With r²SCAN, we obtain for Zr5Pd4Zn (No. 123) a reflectivity (450 nm) of 39 %, a reflectivity (550 nm) of 56 %, a reflectivity (633 nm) of 65 % and a reflectivity (650 nm) of 66 %.

With r2SCAN+U, we obtain for Ba2MgMo4O10(SeO3)4 (P1) an average volume per atom of 15 Å³/atom.

With r2SCAN with HSE06 band edges, we obtain for the Lu3Y–a-HfO2 interface (remark: a learned potential made the glass; doubtful) a p-type barrier height of 4.49 eV.

With PBE0, we obtain for Tl3VS4 (No. 217) a formation energy per atom of -0.7 eV/atom.

Calculations on Ti2Co2NiCuIn2 (No. 115) with r²SCAN yield a net spin moment of 0.3 Bohr magnetons per atom.

Calculations on Au2SiSe3 (No. 9) with GGA-PBEsol yield an average volume per atom of 23 Å³/atom.

With r²SCAN, we obtain for La4FeRu3As4O4 (No. 115) a lanthanum 5d density of states at the Fermi energy per eV per lanthanum atom of 0.044, a lanthanum 4f density of states at the Fermi energy per eV per lanthanum atom of 0.009, an iron 3d density of states at the Fermi energy per eV per iron atom of 0.26, a ruthenium 4d density of states at the Fermi energy per eV per ruthenium atom of 0.49, an arsenic 4s density of states at the Fermi energy per eV per arsenic atom of 0.002 and an arsenic 4p density of states at the Fermi energy per eV per arsenic atom of 0.081.

Calculations on Y5SeS4 (C2/m) with r²SCAN yield a shortest Y–S bond length of 2.73 angstrom and a shortest Y–Se bond length of 2.87 angstrom.